DFT results

Formula & Functional & Remark & Result & observed \\
\hline
Co2Al9(101) grown on KCuO2(110) & r²SCAN+rVV10 & this method failed a lab check: work of separation & separation work 3.22 J/m² & - \\
RbCl(110) grown on SiC(110) [F-43m] & r²SCAN+rVV10 & - & separation work 0.61 J/m²; minimum distance across the interface d_min 2.27 Å; interface dipole potential step ΔV -2.89 eV & - \\
cubic CuI(100) grown on CdSnP2(100), coincidence cell 3 & r²SCAN+rVV10 & - & separation work 1.01 J/m²; closest atomic contact across the interface 2.18 Å; interfacial dipole shift 0.71 eV & - \\
ThIr5(10-10) grown on PbSe(111) & r²SCAN+rVV10 & this method failed a lab check: work of separation & separation work 1.77 J/m² & - \\
TaTe4(110) grown on Nb4O5(100) & r²SCAN+rVV10 & - & separation work 2.15 J/m²; minimum distance across the interface d_min 2.77 Å; interfacial contact potential -0.31 eV & - \\
NbB(010) grown on hexagonal NbN(10-10) & r²SCAN+rVV10 & - & separation work 3.88 J/m²; minimum distance across the interface d_min 2.02 Å; interfacial contact potential -1.56 eV & - \\
LiI(100) grown on RuSe2(100) & r²SCAN+rVV10 & - & separation work 0.767 J/m²; minimum distance across the interface d_min 2.54 Å; interface dipole potential step ΔV -1.22 eV & - \\
Sn(100) on MgO(110) (rock salt structure) & r²SCAN+rVV10 & this method failed a lab check: a work of adhesion's change between two substrates & ideal work of separation (W_sep) 0.97 J/m²; metal–substrate work of adhesion Wa (not exceeding 2σ_metal) 0.97 J/m²; equilibrium contact angle 51 ° & Sn on MgO: work of adhesion = 0.121 J/m² (single crystal, (100) face, 873 K, liquid metal, from contact angle) \\
BaO(100) grown on trigonal Si3N4(10-10) & r²SCAN+rVV10 & - & separation work 2.38 J/m²; minimum distance across the interface d_min 1.58 Å; interface dipole potential step ΔV -1.35 eV & - \\
ScPt3(111) grown on Ta2GaC(0001) & r²SCAN+rVV10 & - & separation work 5.17 J/m²; minimum distance across the interface d_min 2.56 Å; interfacial contact potential -0.106 eV & - \\
NdSb(100) grown on SnO2(100) & r²SCAN+rVV10 & this method failed a lab check: work of separation & separation work 0.967 J/m² & - \\
NbIr3(100) grown on CaZrO3(010) & r²SCAN+rVV10 & this method failed a lab check: work of separation & separation work 2.84 J/m² & - \\
I-42d CuAlSe2(110) on F-43m CdTe(110) & r²SCAN+rVV10 & - & separation work 0.320 J/m²; minimum distance across the interface d_min 2.70 Å; interface dipole potential step ΔV 0.602 eV & - \\
trigonal La2O3(0001) grown on Pr2O2S(0001) & r²SCAN+rVV10 & - & separation work 2.20 J/m²; minimum distance across the interface d_min 2.41 Å; interface dipole potential step ΔV -0.353 eV & - \\
P2/c InNbO4(010) on R-3c IrF3(01-12) & r²SCAN+rVV10 & - & separation work 1.77 J/m²; minimum distance across the interface d_min 2.07 Å; interface dipole potential step ΔV -1.71 eV & - \\
I-42d CuGaSe2(110) on P-4m2 InGaP2(112) [zincblende (110)], fit 2 & r²SCAN+rVV10 & - & separation work 1.46 J/m²; closest atomic contact across the interface 2.21 Å; interfacial dipole shift 0.14 eV & - \\
ZrTe(10-10) grown on Cu(100), coincidence cell 4 & r²SCAN+rVV10 & - & separation work 1.22 J/m²; minimum distance across the interface d_min 2.49 Å; interfacial contact potential 0.00485 eV & - \\
OsAl2(001) grown on NaF(100), coincidence cell 2 & r²SCAN+rVV10 & - & separation work 0.362 J/m²; minimum distance across the interface d_min 1.90 Å; interface dipole potential step ΔV 2.60 eV & - \\
YIr2(100) grown on Sb(0001) & r²SCAN+rVV10 & - & separation work 2.26 J/m²; minimum distance across the interface d_min 2.57 Å; interfacial contact potential -0.503 eV & - \\
TiGe2(001) grown on CaSe(100) & r²SCAN+rVV10 & this method failed a lab check: work of separation & separation work 0.882 J/m² & - \\
Cr(110) grown on Cs2PbCl6(110), coincidence cell 2 & r²SCAN+rVV10 & this method failed a lab check: work of separation & separation work 2.05 J/m² & - \\
Mg2Sn(111) grown on CaO(100) & r²SCAN+rVV10 & - & separation work 0.771 J/m²; minimum distance across the interface d_min 2.04 Å; interface dipole potential step ΔV 1.73 eV & - \\
Zr(0001) grown on Ca3SnO(110) & r²SCAN+rVV10 & this method failed a lab check: work of separation & separation work 1.27 J/m² & - \\
Ni(111) on CaO(001) (rock salt structure) & r²SCAN+rVV10 & this method failed a lab check: a work of adhesion's change between two substrates & ideal work of separation (W_sep) 0.99 J/m²; metal–substrate work of adhesion Wa (not exceeding 2σ_metal) 0.99 J/m²; equilibrium contact angle 127 ° & Ni on CaO: work of adhesion = 0.697 J/m² (liquid metal, sessile drop) \\
LaAsTe(100) grown on InSe(0001) [P-6m2] & r²SCAN+rVV10 & - & separation work 0.56 J/m²; minimum distance across the interface d_min 3.17 Å; interface dipole potential step ΔV -2.24 eV & - \\
hexagonal MoTe2(0001) grown on RuTe2(111) & r²SCAN+rVV10 & - & separation work 0.409 J/m²; minimum distance across the interface d_min 3.53 Å; interface dipole potential step ΔV -0.361 eV & - \\
K3P(10-10) grown on CuInS2(103) & r²SCAN+rVV10 & - & separation work 1.18 J/m²; minimum distance across the interface d_min 2.18 Å; interface dipole potential step ΔV -2.95 eV & - \\
P21/m TaSe3(001) on Pnma NiSi(001) & r²SCAN+rVV10 & - & separation work 1.16 J/m²; minimum distance across the interface d_min 2.39 Å; interfacial contact potential 1.02 eV & - \\
Ir(100) grown on CaMoO4(001) & r²SCAN+rVV10 & this method failed a lab check: work of separation & separation work 1.09 J/m² & - \\
Au(110) grown on AgAlO2(10-10) & r²SCAN+rVV10 & this method failed a lab check: work of separation & separation work 1.07 J/m² & - \\
CaWO4(112) grown on BaGeF6(10-10), coincidence cell 2 & r²SCAN+rVV10 & - & separation work 0.602 J/m²; minimum distance across the interface d_min 2.22 Å; interface dipole potential step ΔV 0.284 eV & - \\
Al(100) grown on Si2N2O(110), coincidence cell 4 & r²SCAN+rVV10 & this method failed a lab check: work of separation & separation work 1.55 J/m² & - \\